First-principles data

According to PBEsol, Pb2Mg2S3Se (R3m) has a unit cell volume (hexagonal axes) of 683.5 Å³, a number of formula units Z of 3 and a volume per atom of 28.48 Å³.

At the EAM (force field) level, Fe3PdPt (I4mm) shows a unit cell volume of 124.1 Å³ and a number of formula units Z of 2.

At the PBEsol level, SnCdBa (Cmcm) shows a unit cell volume (12 atoms) of 392.6 Å³.

According to r²SCAN, AuGe4 (Ccce) has a unit cell volume of 380.8 Å³ and a number of formula units Z of 4.

According to PBEsol, ZnCdMgSe2S (C2) has a unit cell volume of 582.0 Å³ and a number of atoms in the cell of 24.

At the r²SCAN level, Nb3W4 (I4/mmm) shows a unit cell volume of 233.4 Å³, a number of formula units Z of 2 and a volume per atom of 16.67 Å³.

At the r²SCAN level, altaite (PbTe) shows a unit cell volume (8 atoms) of 279.2 Å³.

At the MACE-MPA-0 (machine-learned potential) level, GaMo (I41/amd) shows a unit cell volume (Z = 8) of 242.3 Å³.

At the r2SCAN0 level, CsPO3 (P-421c) shows a unit cell volume (Z = 8) of 871.6 Å³.

According to rigid-ion Morse (force field), TiSiO4 (R3m) has a unit cell volume (hexagonal axes) of 1439 Å³ and a number of atoms in the cell of 72.

According to SevenNet-l3i5 (machine-learned potential), CoCaGe (P4/nmm) (remark: doubtful: it relaxed to a cell whose proportions differ from the given one's by over 8%) has a unit cell volume (6 atoms) of 127.0 Å³.

At the r2SCAN+rVV10 level, chalcostibite CuSbS2 shows a unit cell volume (Z = 4) of 328.7 Å³.